Calculated properties

[r2SCAN, harmonic, at constant volume] hexagonal LaPt₃Be₂ in P6/mmm, hexagonal: CV(298 K) from r2SCAN harmonic phonons = 132.6 J/(mol K)
[r²SCAN] monoclinic HfGe₂O₆ in C2/c, monoclinic: heat capacity at constant volume (50 K) = 29.7 J/(mol K), heat capacity at constant volume (100 K) = 71.1 J/(mol K), heat capacity at constant volume (200 K) = 128.7 J/(mol K), heat capacity at constant volume (298 K) = 162.0 J/(mol K), heat capacity at constant volume (600 K) = 202.5 J/(mol K), heat capacity at constant volume (1000 K) = 216.0 J/(mol K)
[r²SCAN] Mg2Rh2Si in P4/mbm: E above hull = 12 meV atom⁻¹, cohesive energy of the solid = 4.48 eV atom⁻¹, density of states at the Fermi level = 0.43 per eV per atom, unenhanced Sommerfeld coefficient γ = 5.15 mJ/(mol K²), calculated density = 5.89 g cm⁻³
[PBEsol+DMFT] tetragonal Ti₄O₅ in I4/m, tetragonal, (100)-plane biaxial strain: +2%, cell clamped out of plane: electronic specific heat coefficient = 14.688 mJ/(mol K²)
[PBEsol+DMFT] monoclinic ScMnH₅ in C2/c, monoclinic: electronic specific heat coefficient = 8.043 mJ/(mol K²)
[r²SCAN] amorphous CoFeZrSi (atomic ratio Co:Fe:Zr:Si = 49:24:15:12) (remark: a learned potential made the glass): vibrational entropy at 300 K = 3.58 k_B per atom, zero-point vibrational energy (ZPVE) = 37.0 meV atom⁻¹
[PBEsol+DMFT] TaVPt6 in Cmmm: electronic specific heat coefficient = 17.240 mJ/(mol K²)
[PBEsol+DMFT] monoclinic Ba₂IrCuS₅O in Cm, monoclinic: electronic specific heat coefficient = 8.61 mJ/(mol K²)
[PBEsol+DMFT] tetragonal MgCoAu₂B in P4/mmm, tetragonal, at the lattice parameters of MgCoCu₂B: electronic specific heat coefficient = 11.595 mJ/(mol K²)
[r²SCAN] Y5S7 in C2/m: E above hull = 1 meV atom⁻¹, cohesive energy of the solid = 5.84 eV atom⁻¹, density of states at the Fermi level = 0.12 per eV per atom, unenhanced Sommerfeld coefficient γ = 3.4 mJ/(mol K²), calculated density = 4.04 g cm⁻³; vs measured: density 4.18 g/cm³ (X-ray)
[r²SCAN] rhombohedral BaCu₂In in R3̄m, rhombohedral: E above hull = 86 meV atom⁻¹, cohesive energy of the solid = 3.26 eV atom⁻¹, density of states at the Fermi level = 0.53 per eV per atom, unenhanced Sommerfeld coefficient γ = 4.96 mJ/(mol K²), calculated density = 6.26 g cm⁻³
[r²SCAN] rhombohedral Li₈SnO₆ in R3̄, rhombohedral: heat capacity at constant volume (50 K) = 15 J/(mol K), heat capacity at constant volume (100 K) = 70 J/(mol K), heat capacity at constant volume (200 K) = 195 J/(mol K), heat capacity at constant volume (298 K) = 267 J/(mol K), heat capacity at constant volume (600 K) = 342 J/(mol K), heat capacity at constant volume (1000 K) = 362 J/(mol K)